Q: What does DFT (r2SCAN) give for ordered Mg0.5Zn1.5Ag3 (P21/m)?
A: The distance to the convex hull is 18 meV per atom, the cohesive energy per atom is 2.40 eV atom⁻¹, the density of states at the Fermi energy is 0.28 per eV per atom, the bare Sommerfeld coefficient is 3.25 mJ/(mol K²) and the D_calc is 8.81 g/cm3.

Task: estimate the r2SCAN+U result for BaSrCaFeO6 (F-43m).
Answer: distance to the convex hull 98 meV per atom, density of states at the Fermi energy 0.39 per eV per atom, bare Sommerfeld coefficient 9.1 mJ/(mol K²) and D_calc 5.11 g/cm3

Q: What does DFT (r2SCAN) give for Cu1 P2 Pu1 Zn1 (P3m1)?
A: The distance to the convex hull is 0.0 meV per atom, the cohesive energy per atom is 3.87 eV atom⁻¹, the density of states at the Fermi energy is 0.09 per eV per atom, the bare Sommerfeld coefficient is 1.05 mJ/(mol K²), the D_calc is 7.97 g/cm3 and the energy of formation including the spin-orbit interaction is -0.785 eV atom⁻¹.

Task: estimate the DFT (r2SCAN) result for Sr3Ag2O5 (Immm).
Answer: distance to the convex hull 5 meV per atom, cohesive energy per atom 4.46 eV atom⁻¹, density of states at the Fermi energy 0.20 per eV per atom, bare Sommerfeld coefficient 4.7 mJ/(mol K²) and D_calc 6.05 g/cm3

Q: What does DFT (r2SCAN) give for Ag1 Ca2 Ga2 (C2/m)?
A: The distance to the convex hull is 32 meV per atom, the cohesive energy per atom is 3.00 eV atom⁻¹, the density of states at the Fermi energy is 0.51 per eV per atom, the bare Sommerfeld coefficient is 6.00 mJ/(mol K²) and the D_calc is 4.59 g/cm3.

Q: What does DFT (r2SCAN) give for BaCo6S8 (R-3)?
A: The distance to the convex hull is 132 meV per atom, the cohesive energy per atom is 4.25 eV atom⁻¹, the density of states at the Fermi energy is 0.50 per eV per atom, the bare Sommerfeld coefficient is 17.5 mJ/(mol K²) and the D_calc is 4.89 g/cm3.

Q: What does DFT (r2SCAN) give for CuAg4Ga2 (Cmmm)?
A: The distance to the convex hull is 89 meV per atom, the cohesive energy per atom is 2.96 eV atom⁻¹, the density of states at the Fermi energy is 0.29 per eV per atom, the bare Sommerfeld coefficient is 4.69 mJ/(mol K²) and the D_calc is 8.93 g/cm3.

Task: estimate the DFT (r2SCAN) result for Ga1 Mg2 Sr1 (Cmcm).
Answer: distance to the convex hull 6 meV per atom, cohesive energy per atom 2.30 eV atom⁻¹, density of states at the Fermi energy 0.48 per eV per atom, bare Sommerfeld coefficient 4.52 mJ/(mol K²) and D_calc 3.23 g/cm3